Computed values

Compound & Space group & Functional & Hole mass (harmonic mean over directions) [m_e] \\
\hline
Li$_{2}$CaGeSe$_{4}$ & I$\bar{4}$2m & AM05 & 0.531 \\